DFT results

## CuAu-ordered GaAlAs₂
GGA-PBE results
unit cell volume: 94.59 Å³
number of formula units Z: 1

## Ge2CO6 (space group C2)
r²SCAN results
unit cell volume: 199.6 Å³
number of atoms in the cell: 18
volume per atom: 11.09 Å³

## tetragonal Sn₂Ru₂Hf₃ (space group I4/mmm, tetragonal)
r²SCAN results
unit cell volume: 282.5 Å³
number of atoms in the cell: 14

## tetragonal AuAgSc (space group I4mm, tetragonal)
BEEF-vdW results
unit cell volume (6 atoms): 115.6 Å³

## monoclinic Zn₂Au₅ (space group C2/c, monoclinic)
r²SCAN results
unit cell volume: 464.7 Å³
number of atoms in the cell: 28

## CuAl2-type diiron boride
GGA-PBEsol results
unit cell volume: 104.8 Å³
number of formula units Z: 4

## hexagonal MoHfN₂ (space group P-6m2, hexagonal)
PET-OMAD-S (machine-learned potential) results
unit cell volume: 42.10 Å³
number of formula units Z: 1

## cubic Co₇Ir (space group Fm-3m, cubic)
r2SCAN+rVV10 results
unit cell volume (32 atoms): 364.3 Å³

## trigonal Ga₂NiSb₃ (space group P3m1, trigonal)
r2SCAN+rVV10 results
unit cell volume (Z = 13): 1900 Å³

## orthorhombic PtRhGe (space group Pnma, orthorhombic)
r²SCAN results
unit cell volume (Z = 4): 175.0 Å³

## rhombohedral SbGa₃P₄ (space group R3m, rhombohedral)
SevenNet-0 (machine-learned potential) results
unit cell volume (hexagonal axes): 541.7 Å³
number of atoms in the cell: 24
volume per atom: 22.57 Å³

## hexagonal TiWSi₂ (space group P-6m2, hexagonal)
DFT-LDA results
unit cell volume: 57.34 Å³
number of atoms in the cell: 4
volume per atom: 14.34 Å³

## tetragonal SnCd₂Mg (space group P4/mmm, tetragonal)
WC results
unit cell volume: 88.56 Å³
number of formula units Z: 1

## monoclinic MnMgPb₂S₂Br₄ (space group P2₁/c, monoclinic)
r2SCAN+U+rVV10 results
unit cell volume (Z = 2): 522.8 Å³

## rhombohedral Zn₂Zr₅C₃ (space group R-3m, rhombohedral)
GGA-PBEsol results
unit cell volume (hexagonal axes, Z = 3): 476.7 Å³
volume per atom: 15.89 Å³

## W4TcP5 (space group P-6m2)
r²SCAN results
unit cell volume: 143.4 Å³
number of formula units Z: 1

## trigonal ZrGeSi₂O₈ (space group P3, trigonal)
GGA-PBE results
unit cell volume (12 atoms): 231.7 Å³

## NiAs-type chromium antimonide (space group P6₃/mmc, hexagonal)
DFT-LDA results
unit cell volume: 75.68 Å³
number of formula units Z: 2

## antifluorite potassium selenide
PET-MAD-S 1.6 (machine-learned potential) results
unit cell volume: 449.8 Å³
number of formula units Z: 4
volume per atom: 37.48 Å³

## orthorhombic CrTlCoO₄ (space group Imma, orthorhombic)
PBE+U results
unit cell volume (Z = 4): 348.0 Å³
volume per atom: 12.43 Å³

## orthorhombic InScTe₃ (space group Pnma, orthorhombic)
r²SCAN results
unit cell volume (20 atoms): 707.8 Å³

## rhombohedral tungsten diboride (WB₂) (space group R-3m, rhombohedral)
HSE12s+SOC results
unit cell volume (hexagonal axes, 18 atoms): 162.0 Å³
volume per atom: 9.001 Å³

## tetragonal ScB₄N₅ (space group I-4m2, tetragonal)
SG4 results
unit cell volume: 141.7 Å³
number of formula units Z: 2
volume per atom: 7.084 Å³

## monoclinic NbMgNa₃O₅ (space group P2/c, monoclinic)
r²SCAN results
unit cell volume (80 atoms): 908.0 Å³

## cubic Ni₆Pr₆P₁₇ (space group I-43m, cubic)
GGA-PBE results
unit cell volume: 1041 Å³
number of atoms in the cell: 58

## Ag2ZnAlTe4 (space group Ama2)
r²SCAN results
unit cell volume (32 atoms): 970.7 Å³
volume per atom: 30.34 Å³

## rhombohedral Ti₂PbBaO₆ (space group R3m, rhombohedral)
SevenNet-l3i5 (machine-learned potential) results
unit cell volume (hexagonal axes): 397.2 Å³
number of atoms in the cell: 30

## hexagonal Ga₃Sc₅ (space group P6₃/mcm, hexagonal)
r2SCAN+rVV10 results
unit cell volume: 332.6 Å³
number of formula units Z: 2
volume per atom: 20.79 Å³

## K2NaSmCl6 (space group Fm-3m)
SCAN+rVV10 results
unit cell volume: 1176 Å³
number of atoms in the cell: 40
volume per atom: 29.39 Å³

## AlB2-type ZrB2 (space group P6/mmm)
PET-OMat-S (machine-learned potential) results
unit cell volume (Z = 1): 30.88 Å³

## triclinic C₁₂H₁₂N₈NiO (space group P-1, triclinic)
r2SCAN+rVV10 results
unit cell volume: 705.8 Å³
number of atoms in the cell: 68
volume per atom: 10.38 Å³

## monoclinic HfAg₂Rb₂Te₄ (space group C2/m, monoclinic)
r²SCAN results
unit cell volume (Z = 2): 578.5 Å³